Computed values

[HSE06] BaSbO₂Cl [Cmcm, no. 63], chlorine on the oxygen site (Cl_O) (remark: further charges may be stable): (+/-) transition level above the valence band = 3.07 eV, (+/-) transition level below the conduction band = 0.91 eV
[HSE06] L21 GaCo₂Ta: lowest zone-center optical phonon frequency (negative if imaginary) = 178.5 cm^-1